DFT results

SrIr3Ga2 (#191) was studied in DFT-PBEsol, where its minimum optical phonon frequency ω_min at the Γ point (imaginary modes negative) equals -88.91 cm⁻¹.

Ca2SeS (#123) was studied in DFT-r2SCAN, where its m_e* (∥ ab) equals 0.41 m₀ and its m_e* along c equals 0.45 m₀.

ScNb4Ru5 (P4/mmm) was studied in DFT-r2SCAN, where its unscreened Drude plasma frequency ħω_p equals 4.34 eV, its minimum Drude plasma frequency over polarization directions equals 2.82 eV, its energy of the lowest plasmon mode equals 11.14 eV, its solar absorptance of an opaque sample equals 40 %, its visible transmittance T_vis at a film thickness of 10 nm equals 14 % and its width of the hyperbolic region equals 0.00 eV.

andalusite-type Al2GeO5 was studied in the RPA on the bulk modulus (on r2SCAN's orbitals), where its B_RPA equals 147.7 GPa.

Mg3In4Ga (#139) was studied in DFT-r2SCAN, where its In 5s PDOS at E_F (states/eV/In atom) equals 0.12, its In 5p PDOS at E_F (states/eV/In atom) equals 0.41, its Ga 4s PDOS at E_F (states/eV/Ga atom) equals 0.22 and its Ga 4p PDOS at E_F (states/eV/Ga atom) equals 0.23.

K2ClF6 (C2/m) was studied in r2SCAN shifted to the HSE06 gap, where its direct absorption edge (α = 10 μm⁻¹) equals 1.93 eV.

Within PBEsol+DMFT at 600 K with a fixed double counting, paramagnetic, MnCu5 (#12) is found to have an energy gap from paramagnetic DMFT of 0.0 eV, a maximum instantaneous local moment along a single axis (DMFT) of 3.64 Bohr magnetons and a DMFT persistent local moment of 3.50 Bohr magnetons.

Ag substituting for Mg (site 3 of 3) in Mg3Cd3S5Se (Pm) (1 in 6) was studied in DFT (LDA) (remark: doubtful: it includes the strain energy of another functional's geometry), where its substitutional energy equals 3.74 eV.

A Te atom occupying a S lattice site (Te_S) (site 2 of 3) in In2S3 (#1) (site fraction 1/21) was studied in r2SCAN+D3(BJ) (remark: doubtful: this method may have relaxed the cell to another structure than the given one), where its substitutional energy equals 1.13 eV.

SrIrPd2Ga4 (#166) was studied in DFT-r2SCAN, where its Sr 4d PDOS at E_F (states/eV/Sr atom) equals 0.43, its Ir 5d PDOS at E_F (states/eV/Ir atom) equals 0.67, its Pd 4d PDOS at E_F (states/eV/Pd atom) equals 0.30, its Ga 4s PDOS at E_F (states/eV/Ga atom) equals 0.079 and its Ga 4p PDOS at E_F (states/eV/Ga atom) equals 0.35.

Sc2SiS (#63) was studied in DFT-r2SCAN, where its B_0 equals 104 GPa.

Within r2SCAN+rVV10, CsIn2Sn2Cl7 (Imm2) is found to have a V/N of 32.9 Å^3/atom.

VRuRhIr (Pmmm) was studied in DFT-r2SCAN (remark: metallic, and in good metals electrons carry most of the heat), where its bulk-to-shear modulus ratio equals 1.70, its longitudinal wave speed c_L equals 6.36 km/s, its transverse sound velocity equals 3.65 km/s, its Debye velocity equals 4.06 km/s, its Debye temperature equals 507 K and its minimum lattice thermal conductivity κ_min equals 1.3 W/(m K).

Within DFT-r2SCAN, PdSnS (Pca21) (at 600 K) is found to have a κ_lat of 5.5 W/(m K), a κ_lat without phonon-isotope scattering of 5.6 W/(m K), a lattice thermal conductivity of a polycrystal with 100 nm grains of 3.3 W/(m K), a lattice thermal diffusivity α_L of 2.7 mm²/s, an isochoric volumetric heat capacity of 2.07 MJ/(m³ K) and a heat-capacity-weighted anharmonic linewidth (% of frequency) of 1.5.

Within DFT-HSE06, K3Ce3InS8 (#166) is found to have a computed VBM–CBM gap of 1.29 eV.

LaZnSi (#109) was studied in DFT-PBEsol, where its B_0 equals 83 GPa.

Within r2SCAN+rVV10, KBeScTe3 (Cmcm) is found to have a hole effective mass along the a axis of 0.15 m₀, a c-axis hole mass m_h,c of 1.0 m₀ and a hole effective mass along [010] of 2.3 m₀.

Within LDA (VWN), the (11-20) facet of Sc4Au2CuGa (#166) (11.7 Å slab) is found to have a mean density of states in a window of roughly ±0.2 eV centred on E_F of 0.894 states/eV per atom.

Within HSE06 with spin–orbit coupling, electron carriers in Ba3(PSe4)(PO4) (#2) is found to have a Seebeck coefficient S at T = 600 K and doping concentration 1e+18 cm⁻³ of -588 μV K⁻¹, a Seebeck coefficient S at T = 600 K and doping concentration 1e+19 cm⁻³ of -390 μV K⁻¹, a Seebeck coefficient S at T = 600 K and doping concentration 1e+20 cm⁻³ of -197 μV K⁻¹ and a Seebeck coefficient S at T = 600 K and doping concentration 1e+21 cm⁻³ of -29 μV K⁻¹.

N on S's site in Sr(SCN)2 (C2/c) was studied in r2SCAN with HSE06 band edges, where its number of unpaired electrons in the +1 charge state equals 0.00, its number of unpaired electrons in the 0 charge state equals 1 and its number of unpaired electrons in the -1 charge state equals 0.00.

A random mixed crystal of MnCaSiO4 (#62) was studied in r2SCAN+U, where its mixing enthalpy ΔH_mix equals 12.8 meV per atom, its solid-solution interaction parameter W equals 0.179 eV per shared site, its density equals 3.51 g/cm^3 and its V/V_Vegard − 1 equals 0.0 %.

Within DFT-PBEsol, RbMgSb (#129) (pressure: 1 GPa) (remark: doubtful) is found to have a ⟨ε_∞⟩ of 7.657 and a directionally averaged long-wavelength refractive index of 2.767.

Within r2SCAN+rVV10, the rhombohedral MgPSe3 (0001)/cubic GaN (111)A interface is found to have an interfacial work of separation of 1.18 J/m², a shortest interatomic distance across the interface of 1.67 angstrom and a dipole-induced potential shift at the interface of 0.47 eV.

FrCuVF6 (#74) was studied in DFT-HSE06, where its maximum absolute local magnetic moment on V (atomic-sphere integration) equals 1.53 Bohr magnetons and its maximum absolute local magnetic moment on Cu (atomic-sphere integration) equals 0.83 Bohr magnetons.

MgIrCuAl (#216) was studied in DFT-r2SCAN, where its avg. Bader vol. (Mg) equals 4.8 Å3, its avg. Bader vol. (Ir) equals 29.1 Å3, its avg. Bader vol. (Cu) equals 15.3 Å3 and its avg. Bader vol. (Al) equals 6.4 Å3.

Within r2SCAN+rVV10, La2AgBi (#123) is found to have a lightness (L*) of 72, a redness (a*) of 2, a b* value of 0.00 and a CIELAB chroma C* of 2.

Within r2SCAN+rVV10, a neutral Br vacancy (V_Br) in InSn2Br5 (#140) (4c position, (x, y, z) = (0, 0, 0), bromine-rich environment) is found to have an E_f (unrelaxed) of 3.17 eV and a net moment change of 1 Bohr magnetons.

non-crystalline In28.7Al5.1Sn3.1Ga2.4O60.6 was studied in DFT-r2SCAN (remark: a learned potential made the glass), where its zero-frequency dielectric constant equals 14.896.

Within r2SCAN shifted to the HSE06 gap, Na2Ni2ZrS4 (#2) is found to have a computed absorption edge offset above E_g of 0.17 eV, a direct absorption edge (α = 10 μm⁻¹) of 0.93 eV, an α_dir(589 nm) of 11 per μm and a limiting efficiency of a 0.5-micrometre-thick solar cell based on the direct absorption spectrum of 20.6 %.

The (110) surface of orthorhombic ZnGeN2 (Pna21) was studied in DFT-r2SCAN, where its surface energy equals 1.80 J/m².

Within DFT-r2SCAN, LaS in contact with SiGe (100) is found to have an areal energy density of the interface of 0.50 J/m².

Within DFT-r2SCAN, VMnRuGa (#99) is found to have a magnetisation μ_0M of 0.44 T and a spin polarization P at the Fermi energy of -46 %.